{"compound": "TaV2SiC4", "space_group": "P3m1", "system": "under 4.5 GPa pressure", "method": "DFT (r2SCAN)", "lowest q = 0 optical phonon frequency ν_opt (minus sign if imaginary) [cm-1]": 87.73}
{"compound": "CuPdSn8", "space_group": "C222", "method": "SevenNet-l3i5 (machine-learned potential)", "lowest q = 0 optical phonon frequency ν_opt (minus sign if imaginary) [cm-1]": 30.15}
{"compound": "Sr4GeTeI2", "space_group": "P2/m", "method": "DFT-PBEsol", "lowest q = 0 optical phonon frequency ν_opt (minus sign if imaginary) [cm-1]": 37.89}
{"compound": "TlSb2O4Br", "space_group": "P4/mmm", "method": "MACE-MPA-0 (machine-learned potential)", "lowest q = 0 optical phonon frequency ν_opt (minus sign if imaginary) [cm-1]": 40.16}